Task: estimate the DFT (r2SCAN) result for double perovskite Ba₂LuReO₆.
Answer: volume per atom 14.3 Å³ per atom